Calculated properties

When Pd2MnPt3Ni2 in Cmmm, orthorhombic is calculated with DFT-PBEsol, the cell volume V is 216.9 Å³ and the number of formula units Z is 2.
When Y3NiAl5 in P-62m, hexagonal is calculated with DFT-HSE06, the cell volume V (Z = 1) is 180.1 Å³.
When SrSc2TiS6 in P212121, orthorhombic is calculated with r2SCAN+rVV10, the cell volume V (80 atoms) is 1720 Å³.
When Ni3Sn-type LaAl3 in P63/mmc is calculated with vdW-DF2, the cell volume V (8 atoms) is 189.6 Å³ and the volume per atom is 23.70 Å³.